First-principles data

We ran PBEsol on Cu3Al2RhO6 (C2/m) and found that its mean clamped-ion dielectric constant is 7.140, its mean coefficient of linear thermal expansion at T = 300 K is 5.553 10⁻⁶/K, its Grüneisen γ(300 K) is 0.995, its isobaric heat capacity at 300 K is 217.8 J/(mol K), its entropy at 298.15 K is 211.0 J/(mol K) and its direction-averaged n(0) is 2.672.

We ran PBEsol on cubic ordered Cs0.25K0.75I (Pm-3m) and found that its mean clamped-ion dielectric constant is 2.913, its mean coefficient of linear thermal expansion at T = 300 K is 43.20 10⁻⁶/K, its isobaric heat capacity at 300 K is 52.72 J/(mol K), its entropy at 298.15 K is 115.04 J/(mol K), its direction-averaged n(0) is 1.707 and its signed birefringence (nε − nω) is 0.000.

When monoclinic ordered Mg0.75Cd0.25Te (Cm) is calculated with PBEsol, the mean clamped-ion dielectric constant is 6.192, the mean coefficient of linear thermal expansion at T = 300 K is 2.710 10⁻⁶/K, the Grüneisen γ(300 K) is 0.261, the isobaric heat capacity at 300 K is 47.44 J/(mol K), the entropy at 298.15 K is 82.88 J/(mol K) and the direction-averaged n(0) is 2.488.

When cubic ordered K0.25Na0.75I (Pm-3m) is calculated with PBEsol, the mean clamped-ion dielectric constant is 3.329, the mean coefficient of linear thermal expansion at T = 300 K is 46.09 10⁻⁶/K, the Grüneisen γ(300 K) is 1.885, the isobaric heat capacity at 300 K is 52.92 J/(mol K), the entropy at 298.15 K is 102.74 J/(mol K) and the direction-averaged n(0) is 1.824.